Computed values

crystal, space group, case, theory, remark, magnetic moment [μB per atom]
InGaUCl6, P-31c, -, r2SCAN+U, -, 0.2
Ca2MnRh3Ge4, P-4m2, -, r²SCAN, -, 0.0
TiFe4Ir, F-43m, +2.4% uniaxial strain along [001], HSE, doubtful, 1.8
double perovskite Y2CoMnO6, -, -, GGA-PBEsol, -, 0.6
Ca2AlTiO6, C2/m, -, r²SCAN, -, 0.1
CaGd2Te4, P2/m, -, r2SCAN+rVV10, the magnetic order is undecided, 0.0
gamma-indium(III) selenide, -, -, r2SCAN+rVV10, -, 0.0
MoCr22C6, Fm-3m, -, r²SCAN, -, 0.0
NpSnF6, Fm-3m, -, r2SCAN+U, -, 0.0
PuHCl6, C2/c, -, r2SCAN+rVV10, -, 0.4
La3GaP4, R3m, -, r2SCAN+rVV10, -, 0.0
La6P2N, P21/c, -, r2SCAN+rVV10, -, 0.0
spinel CoFe2S4, -, -, r²SCAN, -, 0.8
dimolybdenum nitride, I41/amd, -, r2SCAN+D3, -, 0.0
IrNi7, Fm-3m, -, GGA-PBEsol, -, 0.5
Zr6C2N, P42/mnm, -, r²SCAN, -, 0.0
boron trifluoride, P63/m, -, HSE06+D3, -, 0.0
LiCrF4, I41md, -, r2SCAN+U, -, 0.5
V2CO, P4/mmm, -, r2SCAN+rVV10, not the ground state; doubtful, 0.3
Sc2TiNb2In, P4/mmm, -, GGA-PBEsol, -, 0.0
HfPtVS6, P312, -, rev-vdW-DF2, -, 0.1
NpIr2Si2, P4/nmm, "(100) slab, 4.1 Å film", PBEsol+SOC, "not the ground state; doubtful: the run may have ended in a false, metastable or unconverged electronic or spin state", 0.6
K3NaIrO6, R-3c, -, r²SCAN, -, 0.0
Hf3Mn2GaN, Fd-3m, -, r²SCAN, -, 0.0
Ba3ScMn2O9, P-3m1, -, GGA-PBEsol, -, 0.0
Ho2IrGe, P21/m, -, r²SCAN, 4f moments left out, 0.0
TaCo7, Fm-3m, -, DFT-LDA, -, 1.0
Zr2Rh2N, P-3m1, -, r²SCAN, -, 0.0
Rb6MnS4, P63mc, -, r2SCAN+rVV10, -, 0.0
CuSc2B4O10, P21/c, -, r2SCAN+U, -, 0.0
NaPtUS3, Cmcm, -, r²SCAN, -, 0.0
Cu2FeCl6, Ima2, -, r2SCAN+U+rVV10, -, 0.0